DFT results

Calculations on tetragonal mercuric oxide with r²SCAN yield a net moment of 0.00 μB per atom.
With r2SCAN+rVV10 shifted to the HSE06 gap, we obtain for Al$_2$HgSrBr$_8$ (R$\bar{3}$, No. 148) an onset of direct absorption at 1 per μm of 4.08 eV, a computed onset above band gap of 0.35 eV, an onset of direct absorption at 10 per μm of 5.25 eV, a direct absorption at 589 nm of 0.00 per μm and an efficiency of an ideal solar cell 0.5 μm thick by direct absorption of 0.0 %.
Calculations on Zn$_2$CdO$_3$ (Cc, No. 9) with r²SCAN yield a Frohlich mass (hole) of 1.5 m_e and a Frohlich mass (electron) of 0.13 m_e.
With r²SCAN, we obtain for Ba3In3Ga8 (Immm) a width of hyperbolic range of 0.00 eV and a mean interband ε2 from 800 to 2500 nm of 49.